Calculated properties

Compound; Symmetry; Case; expt.; Theory; Remark; Result
CuZr4S8; F-43m; -; -; DFT-r2SCAN; -; heat of formation -1.66 eV/atom
Mg16Al13; Cm; -; -; DFT-r2SCAN; -; "elastic modulus c44 37.6 GPa; elastic modulus c55 22.0 GPa; elastic modulus c66 21.4 GPa; elastic modulus c15 -1.3 GPa; elastic modulus c25 0.2 GPa; elastic modulus c35 -2.9 GPa"
CuAu-ordered Ga0.5Al0.5N; -; point defect Vac_Ga; -; r²SCAN with HSE06 band edges; -; "charge-state transition level (2-/3-) referenced to the VBM 3.18 eV; charge-state transition level (2-/3-) under the CBM 0.99 eV"
Y2MoCrC3; Cm; -; -; DFT-r2SCAN; -; "magnitude of e²qQ/h at the Cr site 4.74 MHz; highest-frequency Cr NQR line 2.51 MHz"
glassy Se-Ge-Ga (24 at.% Ge and 12 at.% Ga, balance Se); -; -; -; r²SCAN+rVV10; "a learned potential made the glass; its conductivities tend to be high"; "Cahill-Pohl lower limit to the thermal conductivity at 300 K 0.31 W/(m K); Cahill-Pohl lower limit to the thermal conductivity at high T 0.31 W/(m K); speed of sound (longitudinal) 2.50 km/s; shear sound velocity 1.39 km/s"
LiCdSBr; P3m1; -; -; PET-OMat-S (machine-learned potential); -; "C44 8.97 GPa; isotropic Poisson ratio (VRH) 0.345; longitudinal acoustic velocity (polycrystalline average) 3.589 km/s; polycrystalline shear wave velocity 1.745 km/s; elastic Debye temperature θD 196.5 K"
Ba2SrMoO6; Fm-3m; -; -; DFT-r2SCAN; -; "5p-projected electron count per Ba site in the occupied bands 5.9; band center ε_5p − E_VBM of occupied Ba states -11.27 eV; 4d-projected electron count per Mo site in the occupied bands 3.3; band center ε_4d − E_VBM of occupied Mo states -3.86 eV; 2p-projected electron count per O site in the occupied bands 5.1; band center ε_2p − E_VBM of occupied O states -1.67 eV"
Ti3Cu7; C2/m; -; -; DFT-PBEsol; -; mean bond length between the Cu site and its 12 nearest neighbours 2.682 Å
MgV2O4; I41/amd; -; -; BLYP; -; magnetic moment 0.00 Bohr magnetons per atom
CaMgGe2O6; C2/c; -; -; DFT-r2SCAN; -; "bulk/shear modulus ratio 1.81; compressional wave velocity 6.56 km/s; sound velocity vT (shear mode) 3.70 km/s; mean sound speed 4.12 km/s; TD 537 K; minimum lattice thermal conductivity 1.5 W/(m K)"
F-43m AlP(110) on P-3m1 SrMg2As2(0001); -; -; -; r²SCAN+rVV10 with HSE06 band edges; -; "valence-band offset (AlP minus SrMg2As2) -0.515 eV; conduction-band offset (AlP minus SrMg2As2) -0.107 eV"
SnS(021) surface; Cmcm; top layer S, then Sn, from the bulk band edges; SnS (Pnma): surface ionisation energy = 4.71 eV (single crystal, 300 K, XPS); r²SCAN+rVV10; -; surface ionization potential (IP) 5.42 eV
IrIn5; I4/mcm; -; -; DFT-PBEsol; -; calculated band-gap energy 0.00 eV
Sr3MoO6; P21/c; F on O's site, site 4e at 0.4 0.24 0.06; -; r²SCAN with HSE06 band edges; further charges may be stable; "number of unpaired electrons (q = +1) 0.00; number of unpaired electrons (q = 0) 1"
CaAl2Si2-type BaMg2As2; P-3m1; interstitial As; -; r²SCAN+rVV10 with HSE06 band edges; further charges may be stable; "charge-state transition level (0/-) referenced to the VBM 1.16 eV; charge-state transition level (0/-) under the CBM 0.51 eV"
SrMgPt2Ga2; P-3m1; -; -; DFT-r2SCAN; -; "shear modulus 35.4 GPa; modulus of elasticity in tension 93.1 GPa; ν 0.31; theoretical density 8.80 g cm⁻³; B 79.2 GPa; elastic anisotropy index Aᵁ 0.74"
HfNbCN; R3m; -; -; DFT-r2SCAN; -; "DOS(EF) (with SOC) 0.34 per eV per atom; cohesive energy per atom with spin-orbit coupling (SOC) 7.43 eV/atom"
Rb6OBr4; R-3c; -; -; r²SCAN and r²SCAN+rVV10; -; highest polar LO phonon frequency 291 1/cm
Zr3Ni2PdAl3(10-10) surface; P-62m; top layer Al, then Ni and, on the other side, top layer ZrPdAl, then Al; -; DFT-r2SCAN; -; "mean surface excess energy per unit area 2.04 J/m²; average of the principal surface stresses (mean of both faces, tension positive) 2.0 N/m"
Y7Pd3; P6_3mc; -; -; DFT-r2SCAN; -; "ħω_p 1.23 eV; r.m.s. Fermi speed 1.18 ×10⁵ m/s; electrical resistivity times electron MFP 41.9 ×10⁻¹⁶ Ω m²; lowest plasma frequency ωp 1.22 eV; highest plasma frequency ωp in any direction 1.23 eV; best-axis ρλ 41.9 ×10⁻¹⁶ Ω m²"
Ba(OCN)I; Pnma; mobile holes (h⁺); -; r²SCAN with spin–orbit coupling; -; "thermopower at 600 K for a doping level of 1e+18 cm⁻³ 703 uV/K; thermopower at 600 K for a doping level of 1e+19 cm⁻³ 505 uV/K; thermopower at 600 K for a doping level of 1e+20 cm⁻³ 307 uV/K; thermopower at 600 K for a doping level of 1e+21 cm⁻³ 116 uV/K"
Ca2AuSi3; Fmmm; -; -; DFT-r2SCAN; -; "elastic modulus c44 36.4 GPa; elastic modulus c55 76.5 GPa; elastic modulus c66 36.0 GPa"
Tl2Pb2NpO6; C2/m; -; -; r²SCAN+U; -; "magnitude of the spin contribution to the neptunium magnetic moment in the presence of SOC 0.96 Bohr magnetons; net μ_spin (SOC) 0.95 μB per formula unit"
Cs2TcI2Br4; I4/mmm; -; -; r²SCAN+rVV10; -; "magnitude of e²qQ/h at the Tc site 3.17 MHz; highest-frequency Tc NQR line 0.528 MHz; electric field gradient (EFG) Vzz at iodine nuclei 49.6 ×10²¹ V/m²; (Vxx − Vyy)/Vzz at the I site 0.00; magnitude of e²qQ/h at the I site 825 MHz; highest-frequency I NQR line 247 MHz"